DFT results

compound; symmetry; theory; remark; result
ZrTi₂N₃; #164; DFT-LDA; -; "cell volume (6 atoms) 59.54 Å³; volume per atom 9.924 Å³"
BaSrCa₂N₈; #3; HSE03; -; "volume of the conventional unit cell 179.7 Å³; number of formula units Z 1"
Li₂In₂GeSe₆; #9; vdW-DF3-opt2; -; "unit-cell volume 1133 Å³; number of atoms in the cell 44"
Ba₃O₂Te; #139; DFT (PBEsol); -; "cell volume 365.2 Å³; number of atoms in the cell 12"
CaTi₂V₂N₅; #12; DFT (PBEsol); -; "volume of the conventional unit cell (20 atoms) 193.0 Å³; volume per atom 9.650 Å³"
ordered Ta₀.₅Nb₂.₅Ru; #139; DFT (PBEsol); -; "cell volume V 263.8 Å³; number of atoms in the cell 16"
Mg₂Ni₃IrSi₄; #115; DFT (r2SCAN); -; "cell volume 140.4 Å³; number of formula units Z 1; volume per atom 14.04 Å³"
ordered W₀.₇₅Mo₀.₂₅B₂; #156; MACE-MPA-0 (machine-learned potential); -; "cell volume V (12 atoms) 111.8 Å³; volume per atom 9.313 Å³"
BaNiCl₆; #166; PET-OMAD-S (machine-learned potential); -; "conventional cell volume (hexagonal axes) 558.4 Å³; number of formula units Z 3"
LiZrIrSi; #216; WC; -; "cell volume 234.1 Å³; number of formula units Z 4"
TaVO₅; #107; DFT (PBEsol); -; "cell volume 237.7 Å³; number of atoms in the cell 14"
ScCrMo₄; #12; DFT (r2SCAN); -; unit cell volume (12 atoms) 187.3 Å³
ZrTaNb₄N₆; #156; DFT (PBE); -; unit-cell volume (Z = 1) 131.9 Å³
In₃AsP₂; #9; r2SCAN+rVV10; -; "unit cell volume 631.7 Å³; number of formula units Z 4"
Ru₂Cu; #139; DFT (PBEsol); -; "conventional cell volume 77.21 Å³; number of atoms in the cell 6"
ordered Sc₀.₅Ga₀.₅N; #156; MACE-MPA-0+D3(BJ) (machine-learned potential); -; "unit cell volume 50.72 Å³; number of atoms in the cell 4"
SrAg₃Ga₂; #12; PET-OMat-S (machine-learned potential); -; "conventional cell volume 528.5 Å³; number of atoms in the cell 24"
ZnAl5S8; F-43m; DFT (r2SCAN); -; unit cell volume (56 atoms) 1006 Å³
Y2AgSi; Fm-3m; DFT (r2SCAN); -; "conventional cell volume 361.9 Å³; number of atoms in the cell 16"
Sc₂RuIr; #225; r2SCAN+rVV10; -; "unit cell volume 259.4 Å³; number of formula units Z 4; volume per atom 16.21 Å³"
La3NiRh6Pt2; R-3m; DFT (r2SCAN); -; "unit cell volume (hexagonal axes) 647.6 Å³; number of formula units Z 3; volume per atom 17.99 Å³"
CoRhPd₂; #187; DFT (r2SCAN); -; volume of the unit cell (4 atoms) 55.40 Å³
ScPtSi; #62; revTPSS; -; "cell volume 195.7 Å³; number of atoms in the cell 12"
Al2PSb; P3m1; DFT (PBEsol); -; volume of the unit cell (4 atoms) 98.36 Å³
SnGe₂O₆; #5; DFT (PBEsol); -; "volume of the conventional unit cell 264.7 Å³; number of formula units Z 2"
RbNaMgO₂; #15; hybrid DFT (HSE06); -; "cell volume V (20 atoms) 319.3 Å³; volume per atom 15.96 Å³"
PdSn4; Ccce; BLYP; -; "unit cell volume (Z = 4) 555.3 Å³; volume per atom 27.77 Å³"
BaRuFeO₆; #149; DFT (PBEsol); doubtful; "conventional cell volume 124.0 Å³; number of atoms in the cell 9"
In₃AlSb₄; #160; DFT (r2SCAN); -; "unit cell volume (hexagonal axes) 808.9 Å³; number of formula units Z 3"
Zr3Ga2; P4/mbm; DFT (r2SCAN); -; "unit cell volume 199.9 Å³; number of formula units Z 2"
C₁₈H₁₀Cl₂O₂S₂; #2; r2SCAN+D3(BJ); -; "volume of the conventional unit cell (34 atoms) 373.6 Å³; volume per atom 10.99 Å³"
AgV₂O₅; #62; r2SCAN+U; -; "unit cell volume 429.1 Å³; number of formula units Z 4"